DFT results

formula; space group; functional; result
rhombohedral Mn2FeV3O8; R3m, #160; BEEF-vdW; "conventional cell volume (hexagonal axes) 466.6 Å³; number of formula units Z 3"
trigonal LiAlS2; P3m1, #156; PET-OMat-S (machine-learned potential); conventional cell volume (Z = 1) 80.42 Å³
tetragonal Zr2Ta2Cu; I4/mmm, #139; r2SCAN; "conventional cell volume 187.7 Å³; number of atoms in the cell 10"
In4Al2P2SbAs3; Pm; PBEsol; "conventional cell volume 315.3 Å³; number of atoms in the cell 12; volume per atom 26.28 Å³"
Co2Ag3; R-3m; r2SCAN; "conventional cell volume (hexagonal axes) 225.1 Å³; number of formula units Z 3"
cubic Sc5Hf3Ni8; Pm-3m, #221; PBEsol; "conventional cell volume (Z = 1) 245.9 Å³; volume per atom 15.37 Å³"
α-CsSnI3; Pm-3m; r2SCAN; "conventional cell volume 243.3 Å³; number of atoms in the cell 5"
monoclinic VO; C2/m, #12; r²SCAN+U; "conventional cell volume 120.1 Å³; number of atoms in the cell 12"
trigonal MgSb5; P-3m1, #164; r²SCAN+rVV10; "conventional cell volume 2109 Å³; number of atoms in the cell 72; volume per atom 29.29 Å³"
rhombohedral TlLuO2; R-3m, #166; PBE; conventional cell volume (hexagonal axes, Z = 3) 200.1 Å³
orthorhombic LiBaBr2Cl; Cmcm, #63; r2SCAN; conventional cell volume (Z = 4) 559.8 Å³
hexagonal LaMgPd; P-62m, #189; PBEsol; conventional cell volume (Z = 3) 208.2 Å³
orthorhombic Zn3SSe2; Cmc2_1, #36; Stillinger-Weber (force field); "conventional cell volume (24 atoms) 525.0 Å³; volume per atom 21.88 Å³"
trigonal PdCl2; P-3, #147; r²SCAN+rVV10; "conventional cell volume (Z = 4) 274.7 Å³; volume per atom 22.89 Å³"
zinc blende SiGe; -; revPBE; "conventional cell volume 177.6 Å³; number of formula units Z 4"
orthorhombic Ni4SiGe; Pmn2_1, #31; HSE06; conventional cell volume (12 atoms) 133.7 Å³
triclinic Na2Ni3O7; P-1, #2; r²SCAN+U+rVV10; conventional cell volume (24 atoms) 253.7 Å³
tetragonal MgAg2SiSe4; I-42m, #121; PBEsol; "conventional cell volume 393.1 Å³; number of formula units Z 2; volume per atom 24.57 Å³"
tetragonal Au4Ag4Ge; I4/mmm, #139; r2SCAN; "conventional cell volume 313.9 Å³; number of formula units Z 2; volume per atom 17.44 Å³"
monoclinic HfGe2SiO8; Pm, #6; SevenNet-0 (machine-learned potential); conventional cell volume (12 atoms) 120.1 Å³
α-AgAlO2; -; HSE06; "conventional cell volume (hexagonal axes) 132.5 Å³; number of atoms in the cell 12; volume per atom 11.04 Å³"
tetragonal Rb2SeO2F4; I4/mmm, #139; r2SCAN; "conventional cell volume (Z = 2) 313.6 Å³; volume per atom 17.42 Å³"
hexagonal TaCuSe2; P6_3mc, #186; r2SCAN; conventional cell volume (Z = 2) 149.3 Å³
Ca3HgN; Cmcm; r2SCAN; "conventional cell volume 475.8 Å³; number of atoms in the cell 20"